Computed values

crystal; space group; case; functional; remark; result
cesium scandium molybdate (CsScMo2O8); P-3m1; vacant oxygen site (Va_O), site 6i at 0.17 0.83 0.35; r2SCAN with HSE06 band edges; further charges may be stable; "transition level above valence band (+2/+1) 2.90 eV; transition level below conduction band (+2/+1) 2.31 eV; transition level above valence band (+1/0) 4.36 eV; transition level below conduction band (+1/0) 0.85 eV"
BiFeO; R-3m; -; HSE06; -; net magnetic moment 1.40 μB/atom
ZnPbO2; P-3m1; -; r2SCAN; -; bulk modulus 25 GPa
TlCs2SbO4; I-4; -; r2SCAN+rVV10 shifted to the HSE06 gap; -; "refractive index at long wavelengths 1.90; electronic permittivity 3.62; refractive index at 589 nm 1.97; birefringence at long wavelengths 0.050; birefringence at 589 nm 0.057; Abbe number 15"
NiInSb; F-43m; neutral vacant antimony site (Va_Sb), 24-atom cell; SG4; -; density of states within about 0.4 eV of the Fermi level 0.410 states/eV per atom
SnInHf4; Cmmm; -; r2SCAN; -; "field gradient Vzz (In) -14.8 ×10²¹ V/m²; field gradient's asymmetry (In) 0.03; quadrupole coupling size (In) 277 MHz; highest NQR line (In) 46.2 MHz; field gradient Vzz (Sn) -11.3 ×10²¹ V/m²; field gradient's asymmetry (Sn) 0.02"
ordered Mg2SI1.5Br0.5; Cm; -; HSE06+D3(BJ); doubtful; mean electron effective mass 0.40 m_e
Ga3ZnLa; P-1; neutral vacant gallium site (Va_Ga) (5-fold site), 30-atom cell, from the pure elements; PBEsol; -; formation energy 1.11 eV
AgMg5; Cm; -; r2SCAN; -; "interband ε2 (0.5 eV) 48; interband ε2 (0.75 eV) 25; interband ε2 (1 eV) 66; interband ε2 (1.25 eV) 84; interband ε2 (1.5 eV) 44; interband ε2 (2 eV) 13"
RuAl(110) on top of W-terminated WC(0001) (tungsten carbide type); -; -; r2SCAN+rVV10; -; "work of separation 5.07 J/m²; work of adhesion (at most twice the metal's surface energy) 5.07 J/m²; contact angle 29 degrees; spacing 2.31 Å"
ZrTi2Cu; Immm; -; r2SCAN; -; volume 17.4 Å³/atom
kotulskite (palladium monotelluride); -; +2.4% uniaxial strain along [1-100]; HSE06; -; lowest optical phonon at the zone centre (negative if imaginary) 66.66 cm⁻¹
Al3ZrHf; Cc; 2 + 2 superlattice; r2SCAN; -; "density 6.385 g/cm³; mean distance to the nearest neighbour 2.720 Å; lattice constant a 5.530 Å; lattice constant b 9.532 Å; lattice constant c 7.443 Å; β of the conventional cell 111.6 °"
Al2MgY3; P-3m1; -; r2SCAN; -; "unscreened plasma energy of free electrons 2.69 eV; least unscreened plasma energy over polarisations 2.59 eV; lowest plasmon 12.87 eV; sunlight absorbed by an opaque piece 45 %; daylight through a 10 nm film 18 %; width of hyperbolic range 0.00 eV"
InAsS4; P2/m; -; HSE06; -; calculated least direct gap 0.65 eV
ZnAu3Ca4; Pmm2; -; r2SCAN; -; "shear modulus 19.9 GPa; Young's modulus 52.3 GPa; Poisson ratio 0.32; density 6.67 g/cm³; hydrostatic bulk modulus 46.8 GPa; universal anisotropy index 0.45"